Computed values

Formula; Space group; Method; Result
C15H19NO; P-1; r2SCAN+rVV10; "elastic tensor component C44 6.0 GPa; elastic tensor component C55 3.5 GPa; elastic tensor component C66 3.7 GPa; elastic tensor component C14 -0.4 GPa; elastic tensor component C15 -1.2 GPa; elastic tensor component C16 -0.6 GPa"
In8Sn intermetallic; I4/mmm; r²SCAN; "elastic tensor component C11 72.3 GPa; elastic tensor component C12 25.1 GPa; elastic tensor component C13 35.1 GPa; elastic tensor component C33 52.6 GPa; elastic tensor component C44 1.2 GPa; elastic tensor component C66 6.7 GPa"
Ta3Nb4W4; C2/m; r²SCAN; elastic tensor component C46 -11.6 GPa
Nb2Zn3Ga3 intermetallic; Pmmm; r²SCAN; "elastic tensor component C11 249 GPa; elastic tensor component C12 88.8 GPa; elastic tensor component C13 89.3 GPa; elastic tensor component C22 239 GPa; elastic tensor component C23 83.6 GPa; elastic tensor component C33 230 GPa"
NiCoFeO4 (nickel cobalt iron oxide); Imma; r2SCAN+U; "elastic tensor component C11 327 GPa; elastic tensor component C12 120 GPa; elastic tensor component C13 154 GPa; elastic tensor component C22 304 GPa; elastic tensor component C23 167 GPa; elastic tensor component C33 291 GPa"
SrBiAs; P21/m; r2SCAN+rVV10; "elastic tensor component C11 86.1 GPa; elastic tensor component C12 40.9 GPa; elastic tensor component C13 26.7 GPa; elastic tensor component C22 71.3 GPa; elastic tensor component C23 7.4 GPa; elastic tensor component C33 60.4 GPa"
NaCrSe2 (sodium chromium selenide); R-3m; r²SCAN; "elastic tensor component C11 119 GPa; elastic tensor component C12 28.4 GPa; elastic tensor component C13 28.1 GPa; elastic tensor component C33 79.5 GPa; elastic tensor component C44 29.6 GPa; elastic tensor component C14 9.7 GPa"
CaAuZnGa2 intermetallic; Imm2; r²SCAN; "elastic tensor component C44 27.7 GPa; elastic tensor component C55 29.3 GPa; elastic tensor component C66 26.0 GPa"
Fe2 O9 S2; C2/m; r2SCAN+U; "elastic tensor component C44 38.4 GPa; elastic tensor component C55 31.3 GPa; elastic tensor component C66 38.2 GPa; elastic tensor component C15 -14.9 GPa; elastic tensor component C25 -10.4 GPa; elastic tensor component C35 -10.6 GPa"
P2 S1 Se3 Sn6; C2/m; r2SCAN+rVV10; "elastic tensor component C11 125 GPa; elastic tensor component C12 24.9 GPa; elastic tensor component C13 31.7 GPa; elastic tensor component C22 106 GPa; elastic tensor component C23 65.3 GPa; elastic tensor component C33 101 GPa"
Ti2V2Mo intermetallic; C2/m; r²SCAN; "elastic tensor component C44 20.7 GPa; elastic tensor component C55 49.2 GPa; elastic tensor component C66 45.4 GPa; elastic tensor component C35 15.8 GPa"
Sr16Mn8O29 (strontium manganese oxide); P1; r2SCAN+U; "elastic tensor component C45 4.0 GPa; elastic tensor component C46 -0.2 GPa; elastic tensor component C56 0.6 GPa"
La4Al2O9; P21/c; r²SCAN; "elastic tensor component C44 59.6 GPa; elastic tensor component C55 52.2 GPa; elastic tensor component C66 62.9 GPa; elastic tensor component C15 3.6 GPa; elastic tensor component C25 -1.4 GPa; elastic tensor component C35 1.6 GPa"
Rb6AlSb3 (rubidium aluminum antimonide); P2_1/m; r2SCAN+rVV10; elastic tensor component C46 -1.6 GPa
YMoN3 (yttrium molybdenum nitride); P2_1/m; r²SCAN; elastic tensor component C46 -7.8 GPa
Hf2Co2In intermetallic; Immm; r²SCAN; "elastic tensor component C11 211 GPa; elastic tensor component C12 107 GPa; elastic tensor component C13 117 GPa; elastic tensor component C22 231 GPa; elastic tensor component C23 90.6 GPa; elastic tensor component C33 201 GPa"
TiPd6Bi intermetallic; P4/mmm; r²SCAN; "elastic tensor component C11 224 GPa; elastic tensor component C12 137 GPa; elastic tensor component C13 126 GPa; elastic tensor component C33 215 GPa; elastic tensor component C44 58.1 GPa; elastic tensor component C66 79.6 GPa"
ZnScCrS4; Imma; r²SCAN; "elastic tensor component C11 145 GPa; elastic tensor component C12 46.8 GPa; elastic tensor component C13 64.5 GPa; elastic tensor component C22 151 GPa; elastic tensor component C23 67.2 GPa; elastic tensor component C33 126 GPa"
Hf4GaGe7 (hafnium gallium germanide); I-4m2; r²SCAN; "elastic tensor component C11 234 GPa; elastic tensor component C12 92.4 GPa; elastic tensor component C13 69.8 GPa; elastic tensor component C33 181 GPa; elastic tensor component C44 81.0 GPa; elastic tensor component C66 114 GPa"
HfZrB4 (hafnium zirconium boride); P6/mmm; r²SCAN; "elastic tensor component C11 601 GPa; elastic tensor component C12 58.3 GPa; elastic tensor component C13 121 GPa; elastic tensor component C33 454 GPa; elastic tensor component C44 264 GPa"
ZrMnC (zirconium manganese carbide); P-62m; r²SCAN; "elastic tensor component C11 267 GPa; elastic tensor component C12 148 GPa; elastic tensor component C13 115 GPa; elastic tensor component C33 353 GPa; elastic tensor component C44 139 GPa"
Sc3InS6 (scandium indium sulfide); R3; r²SCAN; elastic tensor component C15 -3.8 GPa
Al12 B4 Fe1 Mg3 O36 Si4; Pm; r2SCAN+U; elastic tensor component C46 0.1 GPa
V5Mn4Ga intermetallic; P4/mmm; r²SCAN; "elastic tensor component C11 170 GPa; elastic tensor component C12 38.7 GPa; elastic tensor component C13 72.3 GPa; elastic tensor component C33 156 GPa; elastic tensor component C44 89.2 GPa; elastic tensor component C66 88.8 GPa"
Ca1 La1 Mn1 O6 Ti1; Pc; r2SCAN+U; elastic tensor component C46 -33.4 GPa
BaSrLaWO6; P-1; r2SCAN+U; "elastic tensor component C24 0.2 GPa; elastic tensor component C25 -1.6 GPa; elastic tensor component C26 7.4 GPa; elastic tensor component C34 -1.9 GPa; elastic tensor component C35 -2.0 GPa; elastic tensor component C36 6.7 GPa"
Ba2HfRuO6 (barium hafnium ruthenium oxide); Fm-3m; r²SCAN; "elastic tensor component C11 323 GPa; elastic tensor component C12 103 GPa; elastic tensor component C44 82.5 GPa"
Sc6Cu7Zn16; Fm-3m; r²SCAN; "elastic tensor component C11 164 GPa; elastic tensor component C12 79.4 GPa; elastic tensor component C44 73.8 GPa"
SmCoIn5 intermetallic; P4/mmm; r²SCAN; "elastic tensor component C11 138 GPa; elastic tensor component C12 42.7 GPa; elastic tensor component C13 45.7 GPa; elastic tensor component C33 138 GPa; elastic tensor component C44 36.3 GPa; elastic tensor component C66 47.2 GPa"
Ba4AgZn3; Pmm2; r²SCAN; "elastic tensor component C44 8.8 GPa; elastic tensor component C55 9.6 GPa; elastic tensor component C66 1.4 GPa"
C10H7F2MnO2; P-1; r2SCAN+rVV10; "elastic tensor component C11 22.7 GPa; elastic tensor component C12 9.2 GPa; elastic tensor component C13 6.7 GPa; elastic tensor component C22 22.1 GPa; elastic tensor component C23 8.7 GPa; elastic tensor component C33 27.6 GPa"
Ag2Au3S3 (silver gold sulfide); C2; r2SCAN+rVV10; "elastic tensor component C44 5.6 GPa; elastic tensor component C55 27.3 GPa; elastic tensor component C66 10.4 GPa; elastic tensor component C15 24.5 GPa; elastic tensor component C25 6.5 GPa; elastic tensor component C35 1.4 GPa"